r2SCAN+rVV10 predicts that InTe (P63/mmc) has a cell volume V of 287.4 Å³ and a number of atoms in the cell of 8.

PET-OMat-S (machine-learned potential) gives TaVGe (Imma) a cell volume V of 183.9 Å³, a number of atoms in the cell of 12 and a volume per atom of 15.33 Å³.

DFT (r2SCAN) predicts that L12 Pd3Cr (remark: not the ground state) has a cell volume V (4 atoms) of 58.92 Å³.

DFT-PBEsol predicts that Ni2Ti2SiGe (P21/m) has a cell volume V of 157.7 Å³ and a number of formula units Z of 2.

DFT (r2SCAN) gives Hf3Ga5 (Pmmm) a cell volume V (Z = 1) of 139.8 Å³.

SevenNet-l3i5 (machine-learned potential) gives hcp Re a cell volume V of 30.18 Å³ and a number of atoms in the cell of 2.

DFT (r2SCAN) gives Ce2SeF4 (R-3m) a cell volume V (hexagonal axes) of 344.4 Å³ and a number of formula units Z of 3.

PET-OMAD-S (machine-learned potential) gives BaZnPbGa2 (Imm2) a cell volume V of 243.5 Å³ and a number of formula units Z of 2.